Calculated properties

crystal  space group  theory  result
ZrTiCu2Si4  P4mm  PET-OMAD-S (machine-learned potential)  volume of the unit cell 113.7 Å³; number of atoms in the cell 8
Cs3AgCd2Br8  P-3m1  r²SCAN+rVV10  volume of the unit cell (14 atoms) 519.7 Å³; volume per atom 37.12 Å³